a dielectric-dependent hybrid+SOC run on β-AlₓIn₁₋ₓGaO₃ (x = 0.5)/β-Ga₂O₃ heterojunction, (001) orientation, at the in-plane lattice constant of β-Al₀.₅In₀.₅GaO₃ finished: conduction band offset of β-Ga₂O₃ with respect to β-Al₀.₅In₀.₅GaO₃ = -0.088 eV, theoretical bandgap of β-Al₀.₅In₀.₅GaO₃ = 4.664 eV, theoretical bandgap of β-Ga₂O₃ = 4.697 eV
r2SCAN run on Nb₂CrB₂ (space group P4/mbm, #127) finished: nearest-neighbour B–B distance = 1.85 Å, NN Nb–B separation = 2.39 Å, NN Cr–B separation = 2.41 Å
r2SCAN with HSE06 band edges run on In₃GaO₆ (space group R3̄, #148), O vacancy (V_O), Wyckoff position 18f (0.02, 0.2, 0.4) (remark: further charges may be stable) finished: ZPL energy for hole capture by the +1 charge state = 2.70 eV, relaxation energy for hole capture in charge state +1 = 0.76 eV, mean energy of the phonons coupled to hole capture by a centre of charge +1 = 42 meV, HR factor S, lower limit (h⁺ capture, charge state +1) = 18.2, classical barrier for nonradiative hole capture in charge state +1 = 1.23 eV, luminescence band maximum for radiative capture of a hole by the defect with charge +1 = 1.94 eV
r2SCAN run on BaPdPtGa₂ (space group I4̄m2, #119) finished: volume per atom = 21.9 A^3/atom
r2SCAN shifted to the HSE06 gap+SOC run on CsLi₂I₃ (space group P4̄m2, #115) finished: long-wavelength refractive index = 1.82, ε∞ = 3.31, n at 589 nm = 1.86, long-wavelength refractive-index anisotropy = 0.000, 589 nm birefringence = 0.000, constringence = 27
r2SCAN run on Cs₂RbRhF₆ (space group R3̄, #148) (remark: doubtful) finished: heat of formation = -2.64 eV/atom
r2SCAN with HSE06 band edges run on Ba₃Ca₂Si₂N₆ (space group C2/c, #15), C at the N position (C_N), 8f position, fractional coordinates 0.21, 0.09, 0.45, synthesis conditions most favouring the defect finished: charge-state +1 formation energy (EF at the VB maximum) = 1.60 eV, charge-state 0 formation energy (EF at the VB maximum) = 1.88 eV, charge-state -1 formation energy (EF at the VB maximum) = 3.19 eV
r2SCAN run on Mn3Pd5 (space group Cmmm) finished: number of electrons in occupied 3d states per Mn atom = 5.4, centre of gravity of the occupied Mn 3d states with respect to the Fermi energy = -3.13 eV, number of electrons in occupied 4d states per Pd atom = 9.4, centre of gravity of the occupied Pd 4d states with respect to the Fermi energy = -2.80 eV